[WC] Co5NiGa6 (010) in Cmmm, 12.0 Å thick: DOS within ~0.2 eV of EF = 0.560 states/eV per atom, maximum local spin moment = 0.012 Bohr magnetons
[LAK] LaAg2Al2 in I4/mmm, P = 6 GPa: DOS within ~0.2 eV of EF = 0.530 states/eV per atom
[DFT-LDA] Pt3Se4Te2 in Cm, P = 1.5 GPa: DOS within ~0.2 eV of EF = 0.338 states/eV per atom
[r2SCAN+rVV10] LaNiAl in C2/m: DOS within ~0.2 eV of EF = 0.456 states/eV per atom